La2Cu4GeP3 (P-4m2) was studied in DFT-HSE06, where its cell volume V (Z = 1) equals 171.2 Å³. Mg₁₁GeSe₈S₄ (R3̄m) was studied in DFT-r2SCAN, where its cell volume V (hexagonal axes) equals 1424 Å³, its number of formula units Z equals 3 and its volume per atom equals 19.78 Å³. Within DFT-r2SCAN, NaMg₆GaO₈ (P4/mmm) is found to have a cell volume V (Z = 1) of 152.5 Å³. Within PET-OMAD-S (machine-learned potential), Ba₄AsTe₂I (I4/mmm) is found to have a cell volume V (Z = 2) of 656.8 Å³. Within MACE-MPA-0+D3(BJ) (machine-learned potential), SrPbTi₂O₆ (P4/mmm) is found to have a cell volume V of 121.6 Å³ and a number of formula units Z of 1. Zr₃TiN₄ (P4/mmm) was studied in DFT-PBE, where its cell volume V equals 92.73 Å³ and its number of formula units Z equals 1. B8 barium monoxide was studied in DFT-HSE06, where its cell volume V (4 atoms) equals 81.68 Å³. Within r²SCAN+U, K₂InCrF₆ (Pmmn) is found to have a cell volume V (Z = 2) of 363.8 Å³. Within DFT (LDA), Nb2Ga (I4/mmm) is found to have a cell volume V of 98.66 Å³ and a number of formula units Z of 2. Cs2KRhH6 (Fm-3m) was studied in r²SCAN+rVV10, where its cell volume V (Z = 4) equals 672.9 Å³. SnSi₂ (C2/m) was studied in DFT-PBE, where its cell volume V (Z = 4) equals 299.7 Å³. Cu2InGaO4 (P-3m1) was studied in DFT-PBE, where its cell volume V equals 102.9 Å³ and its number of formula units Z equals 1.